First-principles data

- LiSn4Se8 (R3m): r2SCAN volume of the conventional unit cell (hexagonal axes) 2052 Å³, number of formula units Z 6
- SbAsTe3 (C2/m): r²SCAN+D3(BJ) cell volume V (Z = 4) 625.0 Å³
- KLiTe (P4/nmm): LDA conventional cell volume 165.1 Å³, number of atoms in the cell 6, volume per atom 27.51 Å³
- Pd3Pt4In2 (C2/m): r2SCAN conventional cell volume (18 atoms) 287.8 Å³, volume per atom 15.99 Å³
- Na2AuGaF6 (C2/m): PBEsol volume of the unit cell (20 atoms) 292.1 Å³
- Cu2AgTaSSe3 (Cm): r2SCAN unit cell volume 390.9 Å³, number of formula units Z 2
- InAl4PSb4 (R3m): MS-PBEl volume of the unit cell (hexagonal axes) 871.6 Å³, number of formula units Z 3, volume per atom 29.05 Å³
- Ta5B3 (Cmcm): r2SCAN volume of the conventional unit cell (32 atoms) 416.3 Å³
- KHgRhCl6 (P-31c): r²SCAN+rVV10 conventional cell volume 488.2 Å³, number of formula units Z 2
- Ta3MoSe6Te2 (Pmm2): r²SCAN+D3(BJ) cell volume (Z = 1) 278.0 Å³
- Ru2ZnP (P4/mmm): r2SCAN conventional cell volume (Z = 1) 51.12 Å³, volume per atom 12.78 Å³
- BaMgMnTe3 (Cmcm): r²SCAN+rVV10 unit-cell volume 740.9 Å³, number of atoms in the cell 24
- LaMg6Ge2 (P4/mmm): r2SCAN unit cell volume (9 atoms) 201.9 Å³
- Cs2CaMgP2 (P-4m2): r²SCAN+rVV10 conventional cell volume 186.8 Å³, number of atoms in the cell 6, volume per atom 31.13 Å³
- SrLa2Cu2O6 (I4/mmm): r2SCAN unit cell volume 293.7 Å³, number of formula units Z 2
- PdAg4Sn (C2/m): SevenNet-0 (machine-learned potential) cell volume (Z = 2) 219.6 Å³, volume per atom 18.30 Å³